La2ZnRuO6 [R-3] was studied in r2SCAN, where its vibrational entropy (50 K) equals 21 J/(mol K), its vibrational entropy (100 K) equals 70 J/(mol K), its vibrational entropy (200 K) equals 166 J/(mol K), its vibrational entropy (298 K) equals 242 J/(mol K), its vibrational entropy (600 K) equals 399 J/(mol K) and its vibrational entropy (1000 K) equals 522 J/(mol K).

PtSnS [Pca21] was studied in r2SCAN, where its vibrational entropy (50 K) equals 8.7 J/(mol K), its vibrational entropy (100 K) equals 29.7 J/(mol K), its vibrational entropy (200 K) equals 67.5 J/(mol K), its vibrational entropy (298 K) equals 93.9 J/(mol K), its vibrational entropy (600 K) equals 144.0 J/(mol K) and its vibrational entropy (1000 K) equals 181.8 J/(mol K).

MnInCrS4 [Imma] was studied in r2SCAN, where its vibrational entropy (50 K) equals 15.4 J/(mol K), its vibrational entropy (100 K) equals 54.6 J/(mol K), its vibrational entropy (200 K) equals 134.4 J/(mol K), its vibrational entropy (298 K) equals 194.6 J/(mol K), its vibrational entropy (600 K) equals 310.1 J/(mol K) and its vibrational entropy (1000 K) equals 397.6 J/(mol K).

C2H5LiS (lithium ethanethiolate) [P21/c] was studied in r2SCAN+rVV10, where its vibrational entropy (50 K) equals 12.6 J/(mol K), its vibrational entropy (100 K) equals 36.0 J/(mol K), its vibrational entropy (200 K) equals 80.1 J/(mol K), its vibrational entropy (298 K) equals 116.1 J/(mol K), its vibrational entropy (600 K) equals 202.5 J/(mol K) and its vibrational entropy (1000 K) equals 285.3 J/(mol K).

Within r2SCAN+U, Ba2MnTiO6 [R-3m] is found to have a vibrational entropy (50 K) of 15 J/(mol K), a vibrational entropy (100 K) of 54 J/(mol K), a vibrational entropy (200 K) of 139 J/(mol K), a vibrational entropy (298 K) of 210 J/(mol K), a vibrational entropy (600 K) of 363 J/(mol K) and a vibrational entropy (1000 K) of 486 J/(mol K).

K2BaCr2O8 [R-3m] was studied in r2SCAN, where its vibrational entropy (50 K) equals 47 J/(mol K), its vibrational entropy (100 K) equals 124 J/(mol K), its vibrational entropy (200 K) equals 247 J/(mol K), its vibrational entropy (298 K) equals 339 J/(mol K), its vibrational entropy (600 K) equals 530 J/(mol K) and its vibrational entropy (1000 K) equals 686 J/(mol K).

Within r2SCAN, BaW2TeO9 [P21] is found to have a vibrational entropy (50 K) of 35 J/(mol K), a vibrational entropy (100 K) of 96 J/(mol K), a vibrational entropy (200 K) of 207 J/(mol K), a vibrational entropy (298 K) of 295 J/(mol K), a vibrational entropy (600 K) of 486 J/(mol K) and a vibrational entropy (1000 K) of 642 J/(mol K).

MnZr(BO3)2 [R-3] was studied in r2SCAN+U, where its vibrational entropy (50 K) equals 6 J/(mol K), its vibrational entropy (100 K) equals 33 J/(mol K), its vibrational entropy (200 K) equals 97 J/(mol K), its vibrational entropy (298 K) equals 153 J/(mol K), its vibrational entropy (600 K) equals 285 J/(mol K) and its vibrational entropy (1000 K) equals 399 J/(mol K).

Within r2SCAN+U, LaCr(PO4)2 [P-3] is found to have a vibrational entropy (50 K) of 16 J/(mol K), a vibrational entropy (100 K) of 53 J/(mol K), a vibrational entropy (200 K) of 132 J/(mol K), a vibrational entropy (298 K) of 202 J/(mol K), a vibrational entropy (600 K) of 362 J/(mol K) and a vibrational entropy (1000 K) of 502 J/(mol K).

Within r2SCAN, Sc3GeN [P4/mbm] is found to have a vibrational entropy (50 K) of 9.0 J/(mol K), a vibrational entropy (100 K) of 35.5 J/(mol K), a vibrational entropy (200 K) of 88.5 J/(mol K), a vibrational entropy (298 K) of 129.0 J/(mol K), a vibrational entropy (600 K) of 210.0 J/(mol K) and a vibrational entropy (1000 K) of 272.0 J/(mol K).

Within r2SCAN+rVV10, MnAl2Te4 [I-4] is found to have a vibrational entropy (50 K) of 47.6 J/(mol K), a vibrational entropy (100 K) of 112.0 J/(mol K), a vibrational entropy (200 K) of 205.1 J/(mol K), a vibrational entropy (298 K) of 268.8 J/(mol K), a vibrational entropy (600 K) of 386.4 J/(mol K) and a vibrational entropy (1000 K) of 474.6 J/(mol K).

Ba2IrNbO6 [Fm-3m] was studied in r2SCAN, where its vibrational entropy (50 K) equals 15 J/(mol K), its vibrational entropy (100 K) equals 59 J/(mol K), its vibrational entropy (200 K) equals 149 J/(mol K), its vibrational entropy (298 K) equals 222 J/(mol K), its vibrational entropy (600 K) equals 375 J/(mol K) and its vibrational entropy (1000 K) equals 497 J/(mol K).

BaDyFe4O7 [P1] was studied in r2SCAN+U, where its vibrational entropy (50 K) equals 35 J/(mol K), its vibrational entropy (100 K) equals 104 J/(mol K), its vibrational entropy (200 K) equals 229 J/(mol K), its vibrational entropy (298 K) equals 328 J/(mol K), its vibrational entropy (600 K) equals 530 J/(mol K) and its vibrational entropy (1000 K) equals 690 J/(mol K).

Within r2SCAN, skutterudite iridium triantimonide (IrSb3) is found to have a vibrational entropy (50 K) of 14.4 J/(mol K), a vibrational entropy (100 K) of 49.6 J/(mol K), a vibrational entropy (200 K) of 105.6 J/(mol K), a vibrational entropy (298 K) of 142.8 J/(mol K), a vibrational entropy (600 K) of 210.8 J/(mol K) and a vibrational entropy (1000 K) of 261.6 J/(mol K).

Within r2SCAN, BaYCuS3 [Cmcm] is found to have a vibrational entropy (50 K) of 23.4 J/(mol K), a vibrational entropy (100 K) of 70.2 J/(mol K), a vibrational entropy (200 K) of 148.2 J/(mol K), a vibrational entropy (298 K) of 201.6 J/(mol K), a vibrational entropy (600 K) of 302.4 J/(mol K) and a vibrational entropy (1000 K) of 378.0 J/(mol K).

Within r2SCAN, Dy3NiGaS7 [P63] is found to have a vibrational entropy (50 K) of 38 J/(mol K), a vibrational entropy (100 K) of 120 J/(mol K), a vibrational entropy (200 K) of 265 J/(mol K), a vibrational entropy (298 K) of 371 J/(mol K), a vibrational entropy (600 K) of 570 J/(mol K) and a vibrational entropy (1000 K) of 720 J/(mol K).